Calculated properties

MEAM (force field) run on Fe2Co3 (space group C2/m) finished: cell volume = 114.2 Å³, number of formula units Z = 2
r²SCAN+D3(BJ) run on C18H10Cl2Sb2O4 (space group #14) finished: unit cell volume = 844.2 Å³, number of atoms in the cell = 72
DFT-HSE06 run on Gd3O(CO3)3(OH) (space group #159) finished: unit cell volume = 408.6 Å³, number of formula units Z = 2
EAM (force field) run on Ta3W5 intermetallic (space group #65) finished: volume of the unit cell (Z = 2) = 264.4 Å³
HSEsol run on Mg15CdTe8S8 (space group C2) finished: cell volume (64 atoms) = 1743 Å³
r²SCAN+U run on NaPuMoO4(SeO4) (space group #82) finished: cell volume (24 atoms) = 316.1 Å³
r²SCAN+rVV10 run on PaOsSe4 (space group P2/m) finished: cell volume V (Z = 1) = 144.0 Å³
DFT-r2SCAN run on CaPtIn3 intermetallic (space group #107) finished: unit cell volume (Z = 2) = 244.9 Å³
PET-OMat-S+D3(BJ) (machine-learned potential) run on CdBe7S5Se3 (space group P3m1) finished: volume of the unit cell (16 atoms) = 258.8 Å³
DFT-r2SCAN run on CaPbMo2O8 (space group I-4) finished: conventional cell volume (Z = 2) = 336.5 Å³
vdW-DF2 run on Heusler Ni2VSn (space group Fm-3m) finished: unit cell volume (Z = 4) = 239.7 Å³
PET-OMat-S (machine-learned potential) run on Pd6AlCd intermetallic (space group #123) finished: conventional cell volume = 125.1 Å³, number of formula units Z = 1, volume per atom = 15.64 Å³
r²SCAN+U run on BaSrLaFe2O6F (space group #129) finished: volume of the unit cell = 332.6 Å³, number of atoms in the cell = 24
DFT-PBEsol run on wurtzite cadmium(II) selenide (space group #186) finished: unit-cell volume = 113.0 Å³, number of formula units Z = 2
DFT-r2SCAN run on Cd5ZnSSe5 (space group #146) finished: cell volume (hexagonal axes) = 977.7 Å³, number of formula units Z = 3, volume per atom = 27.16 Å³
DFT-r2SCAN run on Ac2GaAlO6 (space group P4/mmm) finished: volume of the unit cell = 118.9 Å³, number of formula units Z = 1